DFT results

Rh2Y3La2 (space group No. 12) by r2SCAN meta-GGA -> second-order elastic constant C11 68.9 GPa, second-order elastic constant C12 33.2 GPa, second-order elastic constant C13 26.3 GPa, second-order elastic constant C22 88.0 GPa, second-order elastic constant C23 26.4 GPa, second-order elastic constant C33 73.5 GPa
Mg30CuSrO32 (space group No. 123) by r2SCAN meta-GGA -> second-order elastic constant C11 276 GPa, second-order elastic constant C12 108 GPa, second-order elastic constant C13 94.6 GPa, second-order elastic constant C33 312 GPa, second-order elastic constant C44 143 GPa, second-order elastic constant C66 138 GPa
NaH7S4O16 (space group No. 1) by r²SCAN+rVV10 -> second-order elastic constant C44 17.6 GPa, second-order elastic constant C55 12.1 GPa, second-order elastic constant C66 17.9 GPa, second-order elastic constant C14 -7.9 GPa, second-order elastic constant C15 -0.8 GPa, second-order elastic constant C16 -3.3 GPa
Ni3Nb2B2 (space group No. 65) by r2SCAN meta-GGA -> second-order elastic constant C11 372 GPa, second-order elastic constant C12 163 GPa, second-order elastic constant C13 203 GPa, second-order elastic constant C22 401 GPa, second-order elastic constant C23 176 GPa, second-order elastic constant C33 343 GPa
Zn2Ni3Ge (space group No. 65) by r2SCAN meta-GGA -> second-order elastic constant C11 279 GPa, second-order elastic constant C12 72.8 GPa, second-order elastic constant C13 161 GPa, second-order elastic constant C22 251 GPa, second-order elastic constant C23 165 GPa, second-order elastic constant C33 182 GPa
PtLa4Te2S (space group No. 10) by r²SCAN+rVV10 -> second-order elastic constant C11 95.5 GPa, second-order elastic constant C12 42.5 GPa, second-order elastic constant C13 45.9 GPa, second-order elastic constant C22 109 GPa, second-order elastic constant C23 52.9 GPa, second-order elastic constant C33 97.2 GPa
C14H18N4O12Zn (space group P-1) by r²SCAN+rVV10 -> second-order elastic constant C45 6.9 GPa, second-order elastic constant C46 5.0 GPa, second-order elastic constant C56 5.5 GPa
ZnRuFeMo (space group No. 216) by r2SCAN meta-GGA -> second-order elastic constant C11 234 GPa, second-order elastic constant C12 186 GPa, second-order elastic constant C44 114 GPa